Calculated properties

1. KIF4 in I4/mcm: DFT-HSE06 computed band gap 4.5 eV
2. La6Rh3Cu in P21/m: DFT-r2SCAN electrons per atom (filled shells, Cu 3d) 9.7, band centre from the Fermi level (filled shells, Cu 3d) -3.09 eV
3. Sc3Co2Ga9 in Immm: DFT-r2SCAN mean Bader basin volume (Sc) 11.7 Å³, mean Bader basin volume (Co) 14.2 Å³, mean Bader basin volume (Ga) 17.4 Å³
4. monoclinic CsRb2KSb2O5 in Cm: DFT-HSE06 computed least direct gap 3.91 eV, computed band gap with spin-orbit coupling 3.90 eV, computed least direct gap with spin-orbit coupling 3.90 eV
5. orthorhombic HoScZn(101) slab in Pnma: DFT-PBEsol surface energy 1.3 J/m2
6. triclinic C17H22O5S in P1, under 1.5 GPa pressure: HSE06+D3(BJ) computed smallest direct gap 4.604 eV
7. monoclinic ZrO2 in P21/c, Al on Zr's site next to N on O's site: DFT-r2SCAN (remark: the host may rearrange around N_O(+3)) binding energy (positive if they attract) (Al_Zr(-1) + N_O(+3) → Al_Zr–N_O(+2)) 2.64 eV
8. monoclinic Mg2Ge3O8 in C2/m: DFT-r2SCAN electron Frohlich coupling 1.50, electron polaron binding 128 meV, electron polaron mass 0.46 m_e, hole Frohlich coupling 5.62, mean longitudinal polar phonon 84 meV